Computed values

1. ordered Ge0.75Si0.25 (space group P-4m2): r2SCAN unit cell volume (4 atoms) 88.16 Å³
2. RhSb2 (space group Pnnm): r2SCAN+rVV10 unit cell volume 131.8 Å³, number of formula units Z 2
3. NASICON-type MgTi4(PO4)6: r2SCAN unit cell volume (hexagonal axes) 1310 Å³, number of formula units Z 3, volume per atom 12.48 Å³
4. GeCr3MnO7 (space group P6_3): PBE+U unit cell volume (24 atoms) 270.0 Å³
5. LaAl3Te6 (space group C2/c): r2SCAN+rVV10 unit cell volume 2647 Å³, number of atoms in the cell 80
6. NaLiTa2S4 (space group P-3m1): PBEsol unit cell volume 130.3 Å³, number of atoms in the cell 8, volume per atom 16.29 Å³
7. ZnTe (space group P4/nmm): r2SCAN+rVV10 unit cell volume 110.2 Å³, number of atoms in the cell 4
8. AlBN2 (space group R3m): PBE unit cell volume (hexagonal axes) 100.1 Å³, number of formula units Z 3, volume per atom 8.338 Å³